Computed values

formula & symmetry & system & expt. & method & result \\
\hline
fluorite uranium(IV) oxide & - & - & C44 = 64.1 GPa (cubic, single crystal, 298 K) & RPBE & elastic constant C33 355 GPa; elastic constant C44 58.9 GPa; elastic constant C66 58.9 GPa \\
MgBeSb4 & F222 & - & - & r²SCAN+rVV10 & atomic volume 26.8 Å³ per atom \\
Sr2NiZnGa2 & Ibam, no. 72 & - & - & DFT-r2SCAN & electron occupation of the 3d subshell per nickel atom 8.9; centroid of the occupied Ni 3d PDOS (EF = 0) -1.63 eV; electron occupation of the 3d subshell per zinc atom 10; centroid of the occupied Zn 3d PDOS (EF = 0) -7.44 eV; electron occupation of the 4s subshell per gallium atom 1.6; centroid of the occupied Ga 4s PDOS (EF = 0) -6.21 eV \\
NaHSO4·H2O & Cc & (010) surface, ending in O (out of HO) over H (out of HO) and H & - & DFT-r2SCAN & O surface-atom displacement along the outward normal, referenced to the slab center 0.02 Å \\
Rb2CaZnAs2 & Ibam, no. 72 & - & - & r²SCAN+rVV10 shifted to the HSE06 gap & static refractive index n(0) 2.64; electronic contribution to the dielectric constant 6.98; n at 589 nm 3.20; birefringence Δn at long wavelengths 0.174; birefringence Δn at 589 nm 0.161; direct-transition absorption onset at α = 1 × 10⁴ cm⁻¹ 1.87 eV \\
film of LaRhO3(100) on SiGe(110) & - & - & - & r²SCAN+rVV10 & work of separation per unit area 2.80 J m⁻²; d_min (film–substrate) 1.67 Å; potential step due to the interface dipole -0.89 eV \\
PbSn3Te4 & Pm-3m, no. 221 & Sn 3d level, reference: white tin, in space group 141 & - & DFT-r2SCAN & binding energy relative to the valence band maximum 485.84 eV; XPS chemical shift 0.94 eV; initial-state shift 0.66 eV; core-hole screening contribution to the binding energy shift 0.29 eV \\
HgAl2Te3Se & P1, no. 1 & - & - & DFT-HSE06 & calculated direct gap Eg^dir 2.00 eV; calculated band gap including spin-orbit coupling 1.73 eV; calculated smallest direct gap including spin–orbit coupling (SOC) 1.76 eV \\